Simulation summary

r2SCAN+rVV10 gives MgHgCd2Se4 (space group I-42m, tetragonal) (300 K) a median mean free path (MFP) of heat-conducting phonons of 38 nm, a median velocity of the phonons responsible for heat conduction of 1.5 km s⁻¹ and a median phonon lifetime (heat-carrying modes) of 26 ps.

r2SCAN predicts that cubic spinel Zn2GeO4 (600 K) has a median mean free path (MFP) of heat-conducting phonons of 25 nm, a median velocity of the phonons responsible for heat conduction of 3.5 km s⁻¹ and a median phonon lifetime (heat-carrying modes) of 5.8 ps.

r2SCAN predicts that Mg4ZnO5 (space group C2/m) (at 600 K) has a median mean free path (MFP) of heat-conducting phonons of 16 nm, a median velocity of the phonons responsible for heat conduction of 4.8 km s⁻¹ and a median phonon lifetime (heat-carrying modes) of 3.0 ps.

r2SCAN predicts that TbBi2O4I (space group P4/mmm) (at 600 K) has a median mean free path (MFP) of heat-conducting phonons of 7.1 nm, a median velocity of the phonons responsible for heat conduction of 2.0 km s⁻¹ and a median phonon lifetime (heat-carrying modes) of 4.4 ps.

r2SCAN gives La2CuS4 (space group P21/c, monoclinic) (300 K) a median mean free path (MFP) of heat-conducting phonons of 5.8 nm, a median velocity of the phonons responsible for heat conduction of 1.9 km s⁻¹ and a median phonon lifetime (heat-carrying modes) of 3.5 ps.

r2SCAN gives alpha-OsP4 (600 K) a median mean free path (MFP) of heat-conducting phonons of 71 nm, a median velocity of the phonons responsible for heat conduction of 3.9 km s⁻¹ and a median phonon lifetime (heat-carrying modes) of 17 ps.

r2SCAN predicts that HfZr2Ni4Sb4 (space group I-42m, tetragonal) (300 K) has a median mean free path (MFP) of heat-conducting phonons of 74 nm, a median velocity of the phonons responsible for heat conduction of 2.7 km s⁻¹ and a median phonon lifetime (heat-carrying modes) of 22 ps.

r2SCAN+U gives rutile CoF2 (300 K) a median mean free path (MFP) of heat-conducting phonons of 16 nm, a median velocity of the phonons responsible for heat conduction of 2.9 km s⁻¹ and a median phonon lifetime (heat-carrying modes) of 4.9 ps.

r2SCAN+U gives MgZnNiF6 (space group P-31c, trigonal) (600 K) a median mean free path (MFP) of heat-conducting phonons of 15 nm, a median velocity of the phonons responsible for heat conduction of 3.1 km s⁻¹ and a median phonon lifetime (heat-carrying modes) of 3.7 ps.

r2SCAN predicts that Ag2CuInS4 (space group I-4, tetragonal) (300 K) has a median mean free path (MFP) of heat-conducting phonons of 64 nm, a median velocity of the phonons responsible for heat conduction of 1.8 km s⁻¹ and a median phonon lifetime (heat-carrying modes) of 28 ps.

r2SCAN predicts that Sr2ZnS3 (space group Pnma, orthorhombic) (600 K) has a median mean free path (MFP) of heat-conducting phonons of 9.7 nm, a median velocity of the phonons responsible for heat conduction of 2.4 km s⁻¹ and a median phonon lifetime (heat-carrying modes) of 3.5 ps.

r2SCAN+rVV10 gives GaS (space group C2/m, monoclinic) (600 K) a median mean free path (MFP) of heat-conducting phonons of 26 nm, a median velocity of the phonons responsible for heat conduction of 2.1 km s⁻¹ and a median phonon lifetime (heat-carrying modes) of 11 ps.

r2SCAN+U gives Mg2InMoO6 (space group P1, triclinic) (300 K) a median mean free path (MFP) of heat-conducting phonons of 51 nm, a median velocity of the phonons responsible for heat conduction of 3.6 km s⁻¹ and a median phonon lifetime (heat-carrying modes) of 12 ps.

r2SCAN gives NiGaS2 (space group I212121, orthorhombic) (300 K) a median mean free path (MFP) of heat-conducting phonons of 28 nm, a median velocity of the phonons responsible for heat conduction of 2.5 km s⁻¹ and a median phonon lifetime (heat-carrying modes) of 10 ps.

r2SCAN gives TeO3 (space group P6322, hexagonal) (600 K) a median mean free path (MFP) of heat-conducting phonons of 45 nm, a median velocity of the phonons responsible for heat conduction of 3.8 km s⁻¹ and a median phonon lifetime (heat-carrying modes) of 10 ps.

r2SCAN+U gives K2NiF4 (space group I4/mmm) (at 300 K) a median mean free path (MFP) of heat-conducting phonons of 12 nm, a median velocity of the phonons responsible for heat conduction of 2.6 km s⁻¹ and a median phonon lifetime (heat-carrying modes) of 3.6 ps.

r2SCAN gives YBi(PO4)2 (space group I-4m2, tetragonal) (300 K) a median mean free path (MFP) of heat-conducting phonons of 34 nm, a median velocity of the phonons responsible for heat conduction of 3.0 km s⁻¹ and a median phonon lifetime (heat-carrying modes) of 11 ps.

r2SCAN gives IrWO6 (space group P21/c, monoclinic) (300 K) a median mean free path (MFP) of heat-conducting phonons of 18 nm, a median velocity of the phonons responsible for heat conduction of 4.3 km s⁻¹ and a median phonon lifetime (heat-carrying modes) of 4.0 ps.

r2SCAN gives DyBi2O4Cl (space group P4/mmm, tetragonal) (600 K) a median mean free path (MFP) of heat-conducting phonons of 12 nm, a median velocity of the phonons responsible for heat conduction of 2.2 km s⁻¹ and a median phonon lifetime (heat-carrying modes) of 5.5 ps.

r2SCAN gives LiSr3OsO6 (space group R-3c, rhombohedral) (300 K) a median mean free path (MFP) of heat-conducting phonons of 24 nm, a median velocity of the phonons responsible for heat conduction of 2.9 km s⁻¹ and a median phonon lifetime (heat-carrying modes) of 6.4 ps.

r2SCAN gives ZnCoON (space group P4/nmm, tetragonal) (600 K) a median mean free path (MFP) of heat-conducting phonons of 27 nm, a median velocity of the phonons responsible for heat conduction of 2.8 km s⁻¹ and a median phonon lifetime (heat-carrying modes) of 7.8 ps.

r2SCAN+U predicts that α-NiMoO4 (600 K) has a median mean free path (MFP) of heat-conducting phonons of 17 nm, a median velocity of the phonons responsible for heat conduction of 3.1 km s⁻¹ and a median phonon lifetime (heat-carrying modes) of 4.5 ps.

r2SCAN predicts that Ba2AlH7 (space group C2/c, monoclinic) (600 K) has a median mean free path (MFP) of heat-conducting phonons of 26 nm, a median velocity of the phonons responsible for heat conduction of 2.1 km s⁻¹ and a median phonon lifetime (heat-carrying modes) of 11 ps.

r2SCAN+U gives CoGeO3 (space group C2/c, monoclinic) (300 K) a median mean free path (MFP) of heat-conducting phonons of 66 nm, a median velocity of the phonons responsible for heat conduction of 3.3 km s⁻¹ and a median phonon lifetime (heat-carrying modes) of 16 ps.

r2SCAN predicts that CsSmO2 (space group P63/mmc, hexagonal) (600 K) has a median mean free path (MFP) of heat-conducting phonons of 8.3 nm, a median velocity of the phonons responsible for heat conduction of 2.4 km s⁻¹ and a median phonon lifetime (heat-carrying modes) of 3.7 ps.

r2SCAN+rVV10 gives NaAlTe2 (space group I4/mcm, tetragonal) (300 K) a median mean free path (MFP) of heat-conducting phonons of 4.9 nm, a median velocity of the phonons responsible for heat conduction of 1.8 km s⁻¹ and a median phonon lifetime (heat-carrying modes) of 3.2 ps.

r2SCAN gives Rb2Pd3S4 (space group Fmmm) (at 600 K) a median mean free path (MFP) of heat-conducting phonons of 3.8 nm, a median velocity of the phonons responsible for heat conduction of 1.7 km s⁻¹ and a median phonon lifetime (heat-carrying modes) of 2.3 ps.

r2SCAN+rVV10 gives Rb2NaRhCl6 (space group P-3m1, trigonal) (300 K) a median mean free path (MFP) of heat-conducting phonons of 7.0 nm, a median velocity of the phonons responsible for heat conduction of 1.8 km s⁻¹ and a median phonon lifetime (heat-carrying modes) of 3.6 ps.

r2SCAN+rVV10 predicts that USb2O6 (space group C2/m, monoclinic) (300 K) has a median mean free path (MFP) of heat-conducting phonons of 22 nm, a median velocity of the phonons responsible for heat conduction of 2.2 km s⁻¹ and a median phonon lifetime (heat-carrying modes) of 9.2 ps.

r2SCAN gives ZnGeF6 (space group P-31c) (at 300 K) a median mean free path (MFP) of heat-conducting phonons of 22 nm, a median velocity of the phonons responsible for heat conduction of 2.5 km s⁻¹ and a median phonon lifetime (heat-carrying modes) of 7.3 ps.

r2SCAN predicts that ordered Ba1.5Ca0.5Sn (space group Ibam, orthorhombic) (600 K) has a median mean free path (MFP) of heat-conducting phonons of 8.7 nm, a median velocity of the phonons responsible for heat conduction of 1.6 km s⁻¹ and a median phonon lifetime (heat-carrying modes) of 5.0 ps.

r2SCAN+rVV10 predicts that YbBr2 (space group Pbca) (at 300 K) has a median mean free path (MFP) of heat-conducting phonons of 14 nm, a median velocity of the phonons responsible for heat conduction of 1.4 km s⁻¹ and a median phonon lifetime (heat-carrying modes) of 9.7 ps.